Computed values

* orthorhombic Ti$_4$BN$_2$ (Cmcm, orthorhombic), dilute barium dopant on a titanium site: r2SCAN (remark: with a chemical potential of -0.37 eV for the replaced atom) enthalpy of solution from the pure element 7.07 eV
* ε-Ti2N (P42/mnm), dilute Sn solute: r2SCAN (remark: it replaces Ti; with a chemical potential of -0.37 eV for the replaced atom) enthalpy of solution from the pure element 3.76 eV
* tetragonal ZrCuSiP (P4/nmm, tetragonal), dilute-limit Sb incorporation: r2SCAN (remark: it replaces Si; with a chemical potential of 0.0 eV for the replaced atom) enthalpy of solution from the pure element 1.02 eV
* bcc niobium, dilute-limit Hf incorporation: r2SCAN (remark: it replaces Nb) enthalpy of solution from the pure element 0.25 eV, dissolution energy at saturation 0.25 eV, solute-induced volume change 3.7 Å³ per solute atom, strongest solute–vacancy binding energy among neighboring sites 0.38 eV
* orthorhombic Ni$_2$Ge (dinickel germanide) (Pnma, orthorhombic), dilute-limit P incorporation: r2SCAN (remark: it replaces Ge; with a chemical potential of -0.4 eV for the replaced atom) enthalpy of solution from the pure element -0.89 eV
* WC-type niobium nitride, dilute-limit Pt incorporation: r2SCAN (remark: it replaces Nb; with a chemical potential of -1.63 eV for the replaced atom) enthalpy of solution from the pure element 3.29 eV
* tetragonal SrRu$_2$P$_2$ (I4/mmm, tetragonal), dilute-limit Ga incorporation: r2SCAN (remark: it replaces P; with a chemical potential of -2.35 eV for the replaced atom) enthalpy of solution from the pure element -0.84 eV
* YCu6O8 (Fm-3m), dilute Ca solute: r2SCAN (remark: it replaces Y; with a chemical potential of -8.09 eV for the replaced atom) enthalpy of solution from the pure element -4.83 eV
* NbAs (I41md), dilute Cr solute: r2SCAN (remark: it replaces Nb; with a chemical potential of -1.35 eV for the replaced atom) enthalpy of solution from the pure element 0.56 eV
* C49 HfSi2 (Cmcm), dilute B solute on Si's site: r2SCAN (remark: with a chemical potential of 0.0 eV for the replaced atom) enthalpy of solution from the pure element 0.06 eV
* YNi2Ge2 (I4/mmm), dilute P solute: r2SCAN (remark: it replaces Ge; with a chemical potential of -0.95 eV for the replaced atom) enthalpy of solution from the pure element -1.99 eV
* Co2Ge (Pnma), dilute B solute on Ge's site: r2SCAN (remark: with a chemical potential of -0.21 eV for the replaced atom) enthalpy of solution from the pure element 0.32 eV
* cubic HfB$_{12}$ (hafnium dodecaboride) (Fm$\bar{3}$m, cubic), dilute-limit Zn incorporation: r2SCAN (remark: it replaces Hf; with a chemical potential of -3.21 eV for the replaced atom) enthalpy of solution from the pure element 1.89 eV
* hexagonal Sc$_5$Ge$_3$ (P6$_3$/mcm, hexagonal), dilute-limit Cr incorporation: r2SCAN (remark: it replaces Sc; with a chemical potential of -0.85 eV for the replaced atom) enthalpy of solution from the pure element 0.70 eV
* tetragonal TaSiAs (P4/nmm, tetragonal), dilute-limit Nb incorporation: r2SCAN (remark: it replaces Ta; with a chemical potential of -1.39 eV for the replaced atom) enthalpy of solution from the pure element -1.69 eV
* C49 zirconium disilicide, dilute-limit Cr incorporation: r2SCAN (remark: it replaces Zr; with a chemical potential of -1.97 eV for the replaced atom) enthalpy of solution from the pure element 0.95 eV
* CaAu3Ga (Pa-3), dilute Si solute: r2SCAN (remark: it replaces Ga; with a chemical potential of -0.59 eV for the replaced atom) enthalpy of solution from the pure element -0.17 eV
* tetragonal SrAl$_4$ (I4/mmm, tetragonal), dilute-limit W incorporation: r2SCAN (remark: it replaces Al; with a chemical potential of -0.2 eV for the replaced atom) enthalpy of solution from the pure element 1.07 eV
* rhombohedral ScRh$_3$Si$_7$ (R$\bar{3}$c, rhombohedral), dilute-limit Ir incorporation: r2SCAN (remark: it replaces Rh; with a chemical potential of -1.72 eV for the replaced atom) enthalpy of solution from the pure element -1.92 eV
* Nb5GaSn2 (I4/mcm), dilute Y solute: r2SCAN (remark: it replaces Nb; with a chemical potential of -0.39 eV for the replaced atom) enthalpy of solution from the pure element -0.16 eV